{"formula": "intermetallic TiTaWGa", "sg": "F-43m, no. 216", "xc": "DFT (LDA)", "average volume per atom [Å3/atom]": 15.5}